| crystal | symmetry | method | energy required to release solid S [eV per atom] | relative mass loss Δm/m0 for the first S removal step [%] |
|---|---|---|---|---|
| sulvanite (Cu3VS4) | - | DFT (r2SCAN) | 1.03 | 24.3 |
| K2HfS3 | Cmc21 | r2SCAN+rVV10 | 3.02 | 9.1 |